r2SCAN meta-GGA predicts that Pd3Fe3Mn2 (space group R-3m) (remark: not the ground state) has a magnetic moment of 17.67 μB per formula unit.
r2SCAN meta-GGA gives trivanadium heptoxide (space group P4/nmm) (remark: the magnetic order is undecided) a magnetic moment of 0.00 μB per formula unit.
r2SCAN meta-GGA predicts that U3N2S (space group P-3m1) (remark: the magnetic order is undecided) has a magnetic moment of 0.00 μB per formula unit.
r2SCAN+U predicts that VCu3O5 (space group C2/m) (remark: the magnetic order is undecided) has a magnetic moment of 0.00 μB per formula unit.
DFT-LDA predicts that Ni4Pt2Co (space group R3m) (remark: another spin order may be lower) has a magnetic moment of 4.79 μB per formula unit.
BEEF-vdW predicts that Mn3Co4Ge (space group Cmcm) (remark: another spin order may be lower) has a magnetic moment of 13.03 μB per formula unit.
rev-vdW-DF2 gives OsK2O2Cl4 (space group I4/mmm) a magnetic moment of 0.00 μB per formula unit.
r2SCAN meta-GGA predicts that AlIn2F9 (space group P321) has a magnetic moment of 0.00 μB per formula unit.
r2SCAN meta-GGA gives Ti2LaBaO6 (space group P4/mmm) (remark: the magnetic order is undecided) a magnetic moment of 0.36 μB per formula unit.
DFT (PBEsol) predicts that HoNaS2 (space group R-3m) (remark: not the ground state) has a magnetic moment of 4.0 μB per formula unit.
r2SCAN meta-GGA predicts that Pb8Te (space group I4/mmm) has a magnetic moment of 0.00 μB per formula unit.
r2SCAN+U gives Cr4MgCu3O12 (space group Im-3) a magnetic moment of 0.00 μB per formula unit.